DFT results

## O5 V1 Y2 (C2/c, monoclinic)
HSE06 hybrid DFT results
computed lowest direct bandgap: 2.81 eV

## Pt6 Si5 (P2₁/m, monoclinic)
r2SCAN meta-GGA results
D(EF) with spin-orbit interaction: 0.12 per eV per atom
SOC-corrected cohesive energy: 5.61 eV per atom

## Ga8 Ho3 Ir3 (Immm, orthorhombic)
r2SCAN meta-GGA results
Ho 5d contribution to N(EF) in states per eV per Ho atom: 0.54
Ir 5d contribution to N(EF) in states per eV per Ir atom: 0.49
Ga 4s contribution to N(EF) in states per eV per Ga atom: 0.029
Ga 4p contribution to N(EF) in states per eV per Ga atom: 0.29

## Ca2 Se3 Sr1 (P3̄m1, trigonal), Seᵢ center, Δμ at the growth limit of lowest defect ΔHf
r2SCAN+rVV10 with HSE06 band edges results
energy of formation for net charge +2 with the electron chemical potential at the VBM: 1.48 eV
energy of formation for net charge +1 with the electron chemical potential at the VBM: 1.54 eV
energy of formation for net charge 0 with the electron chemical potential at the VBM: 1.90 eV
energy of formation for net charge -1 with the electron chemical potential at the VBM: 5.12 eV
energy of formation for net charge -2 with the electron chemical potential at the VBM: 7.90 eV

## N1 O15 W6 (P2/m, monoclinic)
r2SCAN meta-GGA results
lowest principal plasma energy: 0.88 eV
intermediate-to-maximum principal plasma frequency ratio: 0.65
solar absorptance of a flat surface: 59 %
luminous transmittance in daylight (200 nm film): 5 %
quasi-static Q_LSPR (−ε1/ε2) at 555 nm: 0.00
R at 555 nm: 13 %

## marcasite-type ruthenium diantimonide (Pnnm, orthorhombic)
HSE06 + spin-orbit coupling results
intrinsic electrical conductivity in the a direction divided by the relaxation time at 300 K: 0.00011 ×10¹⁸ per Ω m s
intrinsic electrical conductivity in the a direction divided by the relaxation time at 600 K: 0.050 ×10¹⁸ per Ω m s
intrinsic electrical conductivity in the a direction divided by the relaxation time at 900 K: 0.54 ×10¹⁸ per Ω m s
conductivity-to-relaxation-time ratio (undoped, b direction, 300 K): 0.00011 ×10¹⁸ per Ω m s
conductivity-to-relaxation-time ratio (undoped, b direction, 600 K): 0.053 ×10¹⁸ per Ω m s
conductivity-to-relaxation-time ratio (undoped, b direction, 900 K): 0.57 ×10¹⁸ per Ω m s

## Ho4NiGa12 (Im-3m)
r2SCAN meta-GGA results
elastic stiffness C11: 167 GPa
elastic stiffness C12: 48.4 GPa
elastic stiffness C44: 61.5 GPa

## Ca2 Ni1 Rh1 Sn2 (Pmc2₁, orthorhombic)
r2SCAN meta-GGA results
ε2^inter(0.5 eV): 87
ε2^inter(0.75 eV): 44
ε2^inter(1 eV): 30
ε2^inter(1.25 eV): 22
ε2^inter(1.5 eV): 16
ε2^inter(2 eV): 9.6

## BaSrCaAs2 (Cmc21)
PET-OMAD-S+D3(BJ) (machine-learned potential) results
remark: doubtful: it relaxed to a cell whose proportions differ from the given one's by over 8%
E_f: -1.17 eV per atom

## (112̄0) Co1 Pd1 surface (P6̄m2, hexagonal), thickness t = 6.6 Å
DFT (PBEsol) results
surface energy per unit area: 2.13 J m⁻²

## (010) orthorhombic SrCuO₂ surface, O-terminated, with Sr beneath
r2SCAN meta-GGA results
surface energy per unit area: 0.72 J m⁻²

## Ba2In17 (R-3m)
r2SCAN meta-GGA results
volume per atom: 28.6 Å³/atom

## dysprosium oxysulfide (Dy₂O₂S) (P3̄m1, trigonal), paired O-on-S and S-on-O antisites, charge: 0
r2SCAN meta-GGA results
formation energy of a close antisite pair: 3.61 eV

## K2 Mg1 S1 Se3 Zr1 (C2/m, monoclinic), C2/m ordered phase, 50% dissimilar pairs
r2SCAN meta-GGA results
volume per atom: 25.5 Å³/atom

## CaPb4S5 (Immm)
r2SCAN+rVV10 shifted to the HSE06 gap results
refractive index at 589 nm for light polarized along a: 3.87
refractive index at 589 nm for light polarized along b: 4.19
n (E ∥ c, λ = 589 nm): 3.87

## (C₄H₆O₄)(CH₄N₂S)₂ (P1̄, triclinic)
r2SCAN+rVV10 results
sulfur electric field gradient (Vzz): 21.6 ×10²¹ V/m²
EFG asymmetry parameter η at the S site: 0.37
absolute value of eQV_zz/h at the sulfur nucleus: 36.3 MHz
frequency of the uppermost S NQR line: 18.6 MHz

## F6 Ga1 Rh1 (R3̄, rhombohedral)
r2SCAN meta-GGA results
remark: without LO-TO splitting
top zone-centre optical mode: 637 cm⁻¹

## Co1 F6 Fe1 Tl1 (P1̄, triclinic)
r2SCAN+U results
Nv at 300 K: 9.4e+20 per cm³
energy separation to the next valence band of the same spin: 0.05 eV
ΔE to VB top of opposite spin: 0.01 eV

## Bi1 P3 Y4 (Pm3̄m, cubic)
MACE-MPA-0 (machine-learned potential) results
isotropic aggregate VP: 5.149 km/s
transverse wave speed cT in a polycrystalline solid: 3.087 km/s
Debye temperature from elastic constants: 347.3 K

## Hf1 O6 Sr2 Zr1 (Pm, monoclinic)
SevenNet-0 (machine-learned potential) results
Hill-averaged shear modulus GH: 23.80 GPa
isotropic Young's modulus in the Voigt–Reuss–Hill (VRH) scheme: 59.11 GPa
Poisson's ratio (Hill): 0.242
isotropic aggregate VP: 3.853 km/s
transverse wave speed cT in a polycrystalline solid: 2.248 km/s
Debye temperature from elastic constants: 277.8 K

## YFeNi2 (R-3m)
r2SCAN meta-GGA results
on-site magnetic moment m_Ni: 0.54 μ_B

## Cs1 Fe1 O2 (Fd3̄m, cubic)
r2SCAN+U shifted to the HSE06 gap results
direct optical absorption onset E_onset at 10 μm⁻¹: 5.07 eV
optical absorption coefficient for vertical transitions at a wavelength of 589 nm: 0.00 per μm
limiting efficiency of a 0.5-micrometre-thick solar cell based on the direct absorption spectrum: 0.0 %

## CrAu4 (I4/m), (101) surface, ending in half a plane of Cr over Au
r2SCAN meta-GGA results
change in distance of the outermost Cr atoms from the slab midplane on relaxation: -0.32 angstrom

## O4 Tb1 Y1 (Cm, monoclinic)
r2SCAN meta-GGA results
volume per atom: 12.9 Å³/atom